Computed values

## HfV4N5 (Immm)
r2SCAN results
volume of the conventional unit cell (20 atoms): 187.7 Å³
volume per atom: 9.383 Å³

## cubic V-Fe compound V3Fe (Pm-3n)
PBEsol results
volume of the conventional unit cell (Z = 2): 96.67 Å³
volume per atom: 12.08 Å³

## tetragonal In5GaP2As4 (P4mm)
r2SCAN results
volume of the conventional unit cell: 260.4 Å³
number of atoms in the cell: 12
volume per atom: 21.70 Å³

## CaFeSi2O6 (C2/c)
PBEsol results
volume of the conventional unit cell: 442.0 Å³
number of formula units Z: 4